When MgV2F10 [C2/m] is calculated with PBE+U, the conventional cell volume is 374.9 Å³ and the number of atoms in the cell is 26. We ran DFT (r2SCAN) on PdAuCu2 [R3m] and found that its conventional cell volume (hexagonal axes) is 169.2 Å³, its number of formula units Z is 3 and its volume per atom is 14.10 Å³. We ran DFT (PBEsol) on SnGe2SeTe2 [Cm] and found that its conventional cell volume (Z = 2) is 314.9 Å³ and its volume per atom is 26.25 Å³. When InGa2AlO6 [R3] is calculated with DFT (PBE), the conventional cell volume (hexagonal axes, 30 atoms) is 312.1 Å³. When rutile VO2 [P42/mnm] is calculated with DFT (PBE), the conventional cell volume is 59.75 Å³ and the number of atoms in the cell is 6. When MoGaAs [I4mm] is calculated with PET-OMAD-S (machine-learned potential), the conventional cell volume (Z = 2) is 89.51 Å³. We ran PET-OMat-S (machine-learned potential) on HgGeO3 [R32] and found that its conventional cell volume (hexagonal axes, 30 atoms) is 367.6 Å³. When Au2RuO6 [P42/mnm] is calculated with DFT (r2SCAN), the conventional cell volume is 206.3 Å³ and the number of formula units Z is 2. We ran DFT (r2SCAN) on PtNi3S6 [R3] and found that its conventional cell volume (hexagonal axes, 30 atoms) is 464.8 Å³ and its volume per atom is 15.49 Å³. When HfZrNbN3 [P3m1] is calculated with DFT (r2SCAN), the conventional cell volume (6 atoms) is 68.75 Å³. When Ni2AgCu [Fm-3m] is calculated with EAM (force field), the conventional cell volume (Z = 4) is 213.8 Å³. When RuSi2 [Fm-3m] is calculated with DFT (PBE), the conventional cell volume is 184.0 Å³ and the number of formula units Z is 4.